Computed values

Y3Pt2Ag in Cmmm
functional: DFT-r2SCAN
cell volume: 262.4 Å³
number of formula units Z: 2

KBaCrF6 in P3m1
functional: r2SCAN+U
cell volume (Z = 1): 126.9 Å³